Calculated properties

| formula | symmetry | case | functional | result |
|---|---|---|---|---|
| Ba$_{6}$SrIr | No. 15 | - | r2SCAN | theoretical band gap including spin-orbit coupling 0.00 eV |
| SrCaInSn | F-43m | - | r2SCAN | theoretical band gap including spin-orbit coupling 0.00 eV |
| Rb$_{3}$LiPb$_{2}$F$_{9}$ | No. 164 | - | r2SCAN | theoretical band gap including spin-orbit coupling 0.00 eV |
| Rb4U3SnS12 | Im-3m | - | r²SCAN+rVV10 | theoretical band gap including spin-orbit coupling 0.15 eV |
| MgInBi | Pnma | - | HSE06 | theoretical band gap including spin-orbit coupling 0.00 eV |
| BaZr$_{0.7}$Si$_{0.3}$(PO$_{4}$)$_{2}$ | No. 12 | random substitutional alloy | HSE06 | theoretical band gap including spin-orbit coupling 6.16 eV; theoretical smallest direct gap 6.22 eV; theoretical bandgap bowing coefficient b 1.78 eV |
| Li$_{3}$Pt$_{2}$As | No. 141 | - | HSE06 | theoretical band gap including spin-orbit coupling 0.00 eV |
| Nb$_{3}$V$_{5}$Ir$_{4}$B$_{8}$ | No. 6 | - | r2SCAN | theoretical band gap including spin-orbit coupling 0.00 eV |